Calculated properties

formula	space group	functional	theoretical density [g/cm3]	E_hull (compound itself excluded from the hull) [meV atom⁻¹]	E_coh [eV atom⁻¹]
CoFeF7	P-1	r2SCAN meta-GGA	3.73	9	3.89